DFT results

When mobile holes (h⁺) in monoclinic Zn3TeS2 (Cc) is calculated with r2SCAN + spin-orbit coupling, the thermopower at 900 K for a doping level of 1e+18 cm⁻³ is 674 uV/K, the thermopower at 900 K for a doping level of 1e+19 cm⁻³ is 477 uV/K, the thermopower at 900 K for a doping level of 1e+20 cm⁻³ is 286 uV/K and the thermopower at 900 K for a doping level of 1e+21 cm⁻³ is 123 uV/K.
When a N atom occupying an O lattice site in rhombohedral Ba2NdSbO6 (R-3) (defect formation energy minimized over growth conditions) is calculated with r2SCAN with HSE06 band edges (remark: further charges may be stable), the formation energy (charge +1, Fermi level at VBM) is 1.49 eV, the formation energy (charge 0, Fermi level at VBM) is 2.95 eV and the formation energy (charge -1, Fermi level at VBM) is 5.27 eV.
When trigonal KYCd2Te4 (P-3m1) is calculated with r2SCAN+rVV10, the G is 14 GPa and the modulus of elasticity is 36 GPa.
When rhombohedral KInCr2O8 (R-3) is calculated with r2SCAN + spin-orbit coupling, the hole-band spin splitting is 0.00 meV, the linear spin-splitting coefficient for holes is 0.00 eV Å, the spin splitting ΔCB is 0.00 meV and the conduction-band spin-splitting coefficient α is 0.00 eV Å.
We ran r2SCAN+rVV10 on triclinic C16H14Br2S2 (P1) and found that its distance between the nearest carbon and hydrogen atoms is 1.08 Å, its C–C nearest-neighbor distance is 1.38 Å, its distance between the nearest carbon and sulfur atoms is 1.82 Å and its distance between the nearest carbon and bromine atoms is 1.90 Å.
When trigonal MgLaNi2P2 (P-3m1) (-0.5% (11-20) biaxial strain) is calculated with DFT-r2SCAN (remark: without LO-TO splitting), the highest Γ-point phonon frequency is 320 cm-1.
When tetragonal Sr2Zn7Si (P-4m2) is calculated with DFT-r2SCAN, the resistivity × MFP, worst axis is 25.3 ×10⁻¹⁶ Ω m².
We ran DFT-HSE06 on tetragonal Y3RuZn2 (P4/mmm) and found that its formation enthalpy is -0.4 eV per atom.
We ran DFT-r2SCAN on tetragonal CuFeCrS4 (P4122) and found that its average Bader charge of Cu is 0.61 e, its average Bader charge of Fe is 1.09 e, its average Bader charge of Cr is 1.39 e and its average Bader charge of S is -0.77 e.
When SrInI2Br (Cmcm) is calculated with r2SCAN+rVV10, the mean atomic volume is 39 Å^3/atom.
When a Mn atom occupying a Mo lattice site in tetragonal ordered W0.5Mo0.5Si (P4mm) (1-in-8 replacement) is calculated with DFT-PBEsol, the substitutional energy is 0.5 eV.
When TiNi6Al (P4/mmm) is calculated with DFT-r2SCAN (remark: metallic, and in good metals electrons carry most of the heat), the B/G ratio is 2.08, the longitudinal sound velocity vL is 6.57 km s⁻¹, the S-wave velocity VS is 3.56 km s⁻¹, the vm is 3.97 km s⁻¹, the T_Debye is 529 K and the minimum lattice thermal conductivity is 1.5 W/m·K.
We ran r2SCAN+U on Cu2SnF8 (C2/m) and found that its magnetization M is 0.0 μB/atom.
We ran r2SCAN+rVV10 on an AlAs(100) [F-43m]/ZnSiAs2(100) [I-42d] junction, fit 4 and found that its shortest interfacial contact distance is 2.39 Å and its interfacial dipole shift is 0.23 eV.
We ran DFT-HSE06 on Pt substituting for Ni in FeNiAs (P-62m) (1 in 9) (remark: not the ground state; doubtful: it includes the strain energy of another functional's geometry) and found that its substitutional energy is 0.0 eV.
We ran DFT-HSE06 on hexagonal Cu3ScGa2O6 (P63/mcm) and found that its ω_max(Γ) in HSE06 without LO-TO splitting is 761 cm-1, its band strength A of the most intense infrared absorption with the HSE06 hybrid functional is 4748 km/mol per formula unit, its HSE06 total integrated infrared absorption intensity per unit volume is 51.52 km/mol per Å³, its strongest IR line intensity normalized to the sum of all IR intensities, calculated with HSE06 is 66 % and its strongest IR-active phonon frequency from the HSE06 hybrid functional is 363 cm-1.
We ran DFT-PBEsol on rhombohedral InGa6P7 (R3m) and found that its hole conductivity effective mass (directional harmonic mean) is 0.299 mₑ.
We ran r2SCAN + spin-orbit coupling on tetragonal CoIr2Ga3 (P4/mmm) and found that its Co orbital moment for magnetization along the c axis is 0.029 μ_B and its orbital moment μL of Co for spins parallel to the a axis is 0.027 μ_B.
We ran DFT-r2SCAN on rhombohedral Li2PaNpO6 (R-3) and found that its hole effective mass in the ab plane is 5.7 mₑ and its mh* (∥ c) is 4.0 mₑ.
When Pr on Sr's site in SrAl2O4 (P21) (site 2a at 0.2 0 0.03) is calculated with r2SCAN with HSE06 band edges (remark: further charges may be stable), the ZPL position for hole capture by a center of charge 0 is 5.05 eV, the dFC (hole capture, initial charge state 0) is 1.02 eV, the average vibrational quantum for hole capture by a center of charge 0 is 64 meV, the lower bound on the Huang–Rhys factor S for hole capture in charge state 0 is 16.0, the classical hole capture barrier (q = 0) is 3.99 eV and the emission peak energy for radiative hole capture in charge state 0 is 4.04 eV.
We ran DFT-HSE06 on monoclinic Mg2V3O8 (C2/m) (+3% (001) biaxial strain) and found that its mean atomic volume is 11 Å^3/atom.
We ran DFT-r2SCAN on orthorhombic La3Rh3Zn (Cmcm) and found that its main component Vzz of the EFG tensor at Zn is 9.32 ×10²¹ V/m², its EFG asymmetry parameter η at the Zn site is 0.52, its absolute value of the nuclear quadrupole coupling constant of zinc is 27.5 MHz and its highest zero-field quadrupole resonance frequency of the Zn nuclei is 7.86 MHz.
When a neutral interstitial Xe atom in tetragonal PtRh2S4 (I41/amd) (28-atom supercell) is calculated with DFT-r2SCAN, the maximum host-atom displacement is 1.518 Å.
When tetragonal ZrPt2Cu (I4/mmm) is calculated with rSCAN, the computed E_gap is 0.0 eV.